Computed values

We ran HSE06+D3 on HfBr₂ (space group R3m) and found that its conventional cell volume (hexagonal axes) is 206.2 Å³ and its number of formula units Z is 3.
We ran SevenNet-l3i5 (machine-learned potential) on Ga₃PSb₂ (space group P3m1) and found that its volume of the unit cell is 156.4 Å³, its number of atoms in the cell is 6 and its volume per atom is 26.07 Å³.
When Cd₂BeZnS₃Se (space group Pm) is calculated with mBEEF, the unit cell volume (Z = 1) is 175.2 Å³ and the volume per atom is 21.90 Å³.
When MgCd4S5 (space group R3m) is calculated with PBE, the volume of the conventional unit cell (hexagonal axes) is 766.1 Å³ and the number of formula units Z is 3.
When PbSiSe₃ (space group R3m) is calculated with rev-vdW-DF2, the cell volume (hexagonal axes, Z = 3) is 379.1 Å³ and the volume per atom is 25.28 Å³.
When ReO3-type WO₃ is calculated with r2SCAN, the unit-cell volume (Z = 1) is 55.21 Å³ and the volume per atom is 13.80 Å³.
We ran SevenNet-0 (machine-learned potential) on CaLaAl₂Si₂ (space group C2/m) and found that its volume of the conventional unit cell (12 atoms) is 274.4 Å³ and its volume per atom is 22.87 Å³.
When KZrSe₂ (space group R-3m) is calculated with r2SCAN+rVV10, the conventional cell volume (hexagonal axes) is 300.8 Å³, the number of atoms in the cell is 12 and the volume per atom is 25.07 Å³.
We ran PBEsol on PbGe₉ (space group Cm) and found that its volume of the conventional unit cell is 490.7 Å³ and its number of formula units Z is 2.
We ran optB88-vdW on La₂CoLiC (space group P4/mmm) and found that its volume of the conventional unit cell (5 atoms) is 105.2 Å³.
When NiS₆F₂ (space group C2/m) is calculated with r2SCAN+rVV10, the cell volume is 335.1 Å³, the number of atoms in the cell is 18 and the volume per atom is 18.62 Å³.
We ran r2SCAN on Ti₈CuC₄ (space group C2/m) and found that its volume of the conventional unit cell (26 atoms) is 341.9 Å³ and its volume per atom is 13.15 Å³.
We ran PET-MAD-S 1.6 (machine-learned potential) on CsKTeCl6 (space group F-43m) and found that its unit cell volume (36 atoms) is 1113 Å³.
When Pb2CdSn2S5 (space group R-3m) is calculated with PET-OMat-S (machine-learned potential), the unit cell volume (hexagonal axes, Z = 3) is 748.1 Å³.
When calcium-ferrite-type CaCr₂O₄ is calculated with PBE+U, the cell volume (28 atoms) is 300.7 Å³ and the volume per atom is 10.74 Å³.
When full-Heusler Ni₂HfSn is calculated with r2SCAN, the conventional cell volume is 241.4 Å³ and the number of formula units Z is 4.